Q: What does HSE give for a Hf_Al-Si_Al pair in wurtzite AlN?
A: The total magnetization for charge state q = +2 is 0 μ_B, the total magnetization for charge state q = +1 is 1 μ_B, the total magnetization for charge state q = 0 is 0 μ_B and the total magnetization for charge state q = -1 is 1 μ_B.

Task: estimate the r²SCAN result for Y2Mg6Zr (#191) (remark: metallic, and in good metals electrons carry most of the heat).
Answer: Pugh ratio (K/G) 1.56, longitudinal speed of sound 5.23 km/s, shear wave velocity 3.07 km/s, Debye sound velocity v_D 3.41 km/s, Debye characteristic temperature 348 K and κ_min 0.74 W/(m·K)

Q: What does r²SCAN give for Y2VB6 (P6/mmm)?
A: The shear modulus of elasticity is 154 GPa, the modulus of elasticity in tension is 359 GPa, the Poisson's coefficient ν is 0.16, the density is 5.07 g/cm^3, the bulk modulus B is 178 GPa and the elastic anisotropy index Aᵁ is 0.14.

Task: estimate the MEAM (force field) result for Mn3Co (#187).
Answer: cell volume per atom 12 Å3/atom

Task: estimate the HSE result for BaSrRhO3 (C2/m).
Answer: highest Rh on-site moment magnitude within atom-centered spheres 0.60 μ_B and highest O on-site moment magnitude within atom-centered spheres 0.27 μ_B

Q: What does r2SCAN+rVV10 give for Tl4SmY3S8 (#166)?
A: The formation energy from the elements is -1.7 eV/atom.

Task: estimate the SevenNet-l3i5 (machine-learned potential) result for LaPtGe2Si (#107).
Answer: B_0 99 GPa

Task: estimate the r²SCAN result for Au5Zn2 (#15).
Answer: electron occupation of the 5d subshell per gold atom 9.8, centroid of the occupied Au 5d PDOS (E_F = 0) -4.67 eV, electron occupation of the 3d subshell per zinc atom 10 and centroid of the occupied Zn 3d PDOS (E_F = 0) -7.77 eV

Q: What does r²SCAN give for Rb2B12H12 (#202)?
A: The root-mean-square displacement of Rb along one axis at 0 K is 0.057 angstrom, the root-mean-square displacement of B along one axis at 0 K is 0.067 angstrom and the root-mean-square displacement of H along one axis at 0 K is 0.139 angstrom.

Q: What does r²SCAN give for AlTiNbO6 (#102)?
A: The Kurtz–Perry effective second-harmonic generation coefficient d_KP is 2.33 pm/V, the maximum SHG coefficient d for parallel pump and harmonic polarizations is 4.48 pm/V and the Miller δ is 0.024 pm/V.

Q: What does r²SCAN give for CaGeSeO6 (#163) (T = 300 K)?
A: The median free path of the heat carriers is 38 nm, the median phonon group velocity (heat-carrying modes) is 3.8 km/s and the median lifetime of the phonons responsible for heat conduction is 10 ps.

Q: What does MACE-MPA-0 (machine-learned potential) give for Ga2Y2BN5 (#44)?
A: The min. optical phonon freq. at Γ (imag. as negative) is -578.3 cm-1.

Q: What does r²SCAN give for ordered Ba0.5Sr0.5O (#166) (T = 300 K)?
A: The lattice contribution to the thermal conductivity is 3.9 W/(m·K), the κ_L (isotopically pure) is 4.0 W/(m·K), the κ_ph with boundary scattering for 100 nm grains is 3.0 W/(m·K), the lattice thermal diffusivity is 2.0 mm²/s, the C_V is 1.99 MJ/(m³ K) and the heat-capacity-weighted anharmonic linewidth-to-frequency ratio in percent is 4.7.

Task: estimate the PBEsol+DMFT result for orthorhombic BaVS3(1 1 0) surface (5.7 Å thick film).
Answer: maximum dynamically screened moment of a d shell in the paramagnetic state 0.739 μ_B, maximum equal-time d-shell moment 1.837 μ_B and quasiparticle mass renormalization 1.708

Task: estimate the RPA@r2SCAN result for LiHfPdGa (#216).
Answer: formation energy from the elements -0.6 eV/atom

Q: What does r²SCAN give for the Si (100)–Ca2In interface?
A: The energy per unit interface area is 0.06 J/m^2.

Task: estimate the r²SCAN result for NiGe3 (C2/m).
Answer: density 6.47 g/cm^3, ΔE vs. competing phases 73 meV atom⁻¹, energy of cohesion 4.13 eV/atom and electronic DOS g(E_F) 0.27 per eV per atom

Task: estimate the r2SCAN+U+rVV10 result for CsFeInCl6 (#5).
Answer: formation energy from the elements -1.5 eV/atom

Q: What does GGA-PBEsol give for Ag3AuS2 (#72) (remark: doubtful: it relaxed to a cell whose proportions differ from the given one's by over 8%)?
A: The aggregate shear-wave velocity V_S is 1.061 km/s and the Debye temperature (elastic) is 135.9 K.

Task: estimate the r2SCAN+rVV10 shifted to the HSE06 gap result for PaBrCl3 (#12).
Answer: refractive index at 589 nm normal to the bc plane 1.93, refractive index n_b at 589 nm 1.96 and refractive index along the c axis at 589 nm 2.01

Task: estimate the r²SCAN result for the Si (100)–PtSi interface, with interfacial Zn.
Answer: energy per unit interface area 0.78 J/m^2

Q: What does GGA-PBEsol give for the (010) surface of YbPd2Si (Pnma) (3.4 Å film) (remark: doubtful)?
A: The density of states within about 0.2 eV of the Fermi energy is 4.055 states/eV per atom.

Q: What does r2SCAN+rVV10 give for Sc3Zn2Al(0 1 0) surface (#65)?
A: The surface energy is 1.6 J/m^2.

Task: estimate the r²SCAN result for Ho2HgO4 (#12) (T = 300 K).
Answer: ω at 50% κ_ph accumulation 42 cm-1 and ω at 90% κ_ph accumulation 139 cm-1